Computed values

Task: estimate the SevenNet-0 (machine-learned potential) result for MgInBr2Cl [P4/mmm] (+3% uniaxial strain along [110]).
Answer: volume 29.0 Å³ per atom

Task: estimate the r2SCAN+rVV10 result for a random substitutional alloy of Al<sub>0.867</sub>Mn<sub>0.133</sub>Sb [F-43m, No. 216].
Answer: volume 29.2 Å³ per atom

Task: estimate the DFT (r2SCAN) result for Ca<sub>3</sub>Ag<sub>2</sub>Zn<sub>2</sub>P<sub>4</sub> [P-3m1, No. 164].
Answer: volume 20.2 Å³ per atom

Task: estimate the DFT (r2SCAN) result for Cu<sub>2</sub>AuSiSe<sub>4</sub> [I-42m, No. 121].
Answer: volume 21.7 Å³ per atom